Within DFT (r2SCAN), Ba2YCu2CoO7 in Pmmm is found to have a nearest neighbours (Co–O) of 1.77 Å, a nearest neighbours (Cu–O) of 1.93 Å, a nearest neighbours (Y–O) of 2.40 Å and a nearest neighbours (Ba–O) of 2.76 Å.
Lu4Ir7Ge6 in No. 229 was studied in DFT (r2SCAN), where its nearest neighbours (Ir–Ge) equals 2.57 Å and its nearest neighbours (Lu–Ir) equals 2.92 Å.
Bi2MgCoO6 in No. 14 was studied in r²SCAN+U, where its nearest neighbours (Co–O) equals 1.91 Å, its nearest neighbours (Mg–O) equals 2.06 Å and its nearest neighbours (Bi–O) equals 2.25 Å.
Mg8Sn2Bi in No. 12 was studied in DFT (r2SCAN), where its nearest neighbours (Mg–Sn) equals 2.93 Å and its nearest neighbours (Mg–Bi) equals 3.13 Å.
Within DFT (r2SCAN), BaNi5As2 in No. 71 is found to have a nearest neighbours (Ni–As) of 2.27 Å and a nearest neighbours (Ba–As) of 3.20 Å.
Within r²SCAN+rVV10, C16H24Mn2N2O10 in No. 2 is found to have a nearest neighbours (H–C) of 1.09 Å, a nearest neighbours (C–O) of 1.26 Å, a nearest neighbours (N–C) of 1.33 Å and a nearest neighbours (Mn–O) of 2.06 Å.
La2AgAl3 in No. 8 was studied in DFT (r2SCAN), where its nearest neighbours (Al–Al) equals 2.67 Å, its nearest neighbours (Ag–Al) equals 2.73 Å, its nearest neighbours (La–Al) equals 3.20 Å and its nearest neighbours (La–Ag) equals 3.21 Å.
Within DFT (r2SCAN), apatite-type strontium vanadate fluoride is found to have a nearest neighbours (V–O) of 1.70 Å, a nearest neighbours (Sr–F) of 2.45 Å and a nearest neighbours (Sr–O) of 2.51 Å.
Within DFT (r2SCAN), MnRh4ZnGa2 in No. 123 is found to have a nearest neighbours (Rh–Ga) of 2.59 Å, a nearest neighbours (Rh–Zn) of 2.59 Å and a nearest neighbours (Mn–Rh) of 2.61 Å.
Within r²SCAN+rVV10, Pb2AtBr3 in No. 156 is found to have a nearest neighbours (Pb–Br) of 3.04 Å and a nearest neighbours (Pb–At) of 3.30 Å.
FrReF8 in No. 129 was studied in DFT (r2SCAN), where its nearest neighbours (Re–F) equals 1.89 Å and its nearest neighbours (Fr–F) equals 3.24 Å.
ScRhCl6 in No. 5 was studied in r²SCAN+rVV10, where its nearest neighbours (Rh–Cl) equals 2.35 Å and its nearest neighbours (Sc–Cl) equals 2.48 Å.
PuAlSiH in No. 187 was studied in DFT (r2SCAN), where its nearest neighbours (Al–H) equals 2.08 Å, its nearest neighbours (Al–Si) equals 2.41 Å and its nearest neighbours (Pu–H) equals 2.41 Å.
Au4SnSb in P1 was studied in DFT (r2SCAN), where its nearest neighbours (Au–Sn) equals 2.75 Å, its nearest neighbours (Au–Sb) equals 2.77 Å and its nearest neighbours (Au–Au) equals 2.80 Å.
Li4RhTiO6 in No. 5 was studied in DFT (r2SCAN), where its nearest neighbours (Ti–O) equals 1.93 Å, its nearest neighbours (Rh–O) equals 1.97 Å and its nearest neighbours (Li–O) equals 2.06 Å.
Sr2CaNpO6 in No. 14 was studied in r²SCAN+U, where its nearest neighbours (Np–O) equals 2.06 Å, its nearest neighbours (Ca–O) equals 2.32 Å and its nearest neighbours (Sr–O) equals 2.50 Å.
(SCl3)(ICl4) in No. 14 was studied in r²SCAN+rVV10, where its nearest neighbours (S–Cl) equals 2.01 Å and its nearest neighbours (I–Cl) equals 2.46 Å.
GaCr2Ti2S8 in Imm2 was studied in DFT (r2SCAN), where its nearest neighbours (Ga–S) equals 2.29 Å, its nearest neighbours (Ti–S) equals 2.31 Å and its nearest neighbours (Cr–S) equals 2.38 Å.
SrCaZnSb2 in No. 36 was studied in r²SCAN+rVV10, where its nearest neighbours (Zn–Sb) equals 2.72 Å, its nearest neighbours (Ca–Sb) equals 3.12 Å and its nearest neighbours (Sr–Sb) equals 3.31 Å.
Within DFT (r2SCAN), HfRh2Pt in No. 123 is found to have a nearest neighbours (Hf–Rh) of 2.78 Å and a nearest neighbours (Rh–Pt) of 2.78 Å.
Within DFT (r2SCAN), LaIrAl2 in No. 166 is found to have a nearest neighbours (Ir–Al) of 2.52 Å and a nearest neighbours (La–Al) of 3.27 Å.
Rb2KTlBr4 in No. 10 was studied in r²SCAN+rVV10, where its nearest neighbours (K–Br) equals 3.29 Å, its nearest neighbours (Tl–Br) equals 3.32 Å and its nearest neighbours (Rb–Br) equals 3.39 Å.
Cs4BaV6O18 in No. 161 was studied in DFT (r2SCAN), where its nearest neighbours (V–O) equals 1.63 Å, its nearest neighbours (Ba–O) equals 2.81 Å and its nearest neighbours (Cs–O) equals 3.04 Å.
Y8Ag2Ga in No. 12 was studied in DFT (r2SCAN), where its nearest neighbours (Y–Ag) equals 2.86 Å and its nearest neighbours (Y–Ga) equals 3.04 Å.
ordered Na1.5Li0.5PuS3 in No. 12 was studied in DFT (r2SCAN), where its nearest neighbours (Pu–S) equals 2.69 Å, its nearest neighbours (Li–S) equals 2.79 Å and its nearest neighbours (Na–S) equals 2.84 Å.
Within r²SCAN+rVV10, C24H12N2S2 in No. 2 is found to have a nearest neighbours (C–H) of 1.08 Å, a nearest neighbours (C–N) of 1.16 Å, a nearest neighbours (C–C) of 1.37 Å and a nearest neighbours (C–S) of 1.69 Å.
BaRhPuO6 in No. 163 was studied in r²SCAN+U, where its nearest neighbours (Rh–O) equals 2.02 Å, its nearest neighbours (Pu–O) equals 2.03 Å and its nearest neighbours (Ba–O) equals 2.66 Å.
Within r²SCAN+U, K3Mg2NiF9 in P-3m1 is found to have a nearest neighbours (Mg–F) of 1.98 Å, a nearest neighbours (Ni–F) of 2.01 Å and a nearest neighbours (K–F) of 2.81 Å.
K2SrZn2O4 in C2/m was studied in DFT (r2SCAN), where its nearest neighbours (Zn–O) equals 1.88 Å, its nearest neighbours (Sr–O) equals 2.51 Å and its nearest neighbours (K–O) equals 2.70 Å.
ScZrFeGe2 in No. 12 was studied in DFT (r2SCAN), where its nearest neighbours (Fe–Ge) equals 2.34 Å, its nearest neighbours (Sc–Ge) equals 2.74 Å and its nearest neighbours (Zr–Ge) equals 2.80 Å.
Within DFT (r2SCAN), La2PdCu4Ga3 in No. 115 is found to have a nearest neighbours (Cu–Ga) of 2.44 Å, a nearest neighbours (Pd–Cu) of 2.53 Å and a nearest neighbours (La–Cu) of 3.23 Å.
Sc2Ir3Al in P63/mmc was studied in DFT (r2SCAN), where its nearest neighbours (Ir–Al) equals 2.50 Å and its nearest neighbours (Sc–Ir) equals 2.83 Å.